| crystal | space group | method | result |
|---|---|---|---|
| Ba3Lu2O5S | P4/mmm | r²SCAN+SOC | valence spin splitting 0.00 meV; valence spin splitting coefficient α 0.00 eV Å; conduction spin splitting 0.00 meV; conduction spin splitting coefficient α 0.00 eV Å |
| C5H8N4O2 | Pca21 | r²SCAN+SOC | valence spin splitting 0.00 meV; conduction spin splitting 0.00 meV |